Computed values

PBEsol predicts that tetragonal rutile SnO2 has an energy relative to the Pbcn phase of -14.59 meV per atom.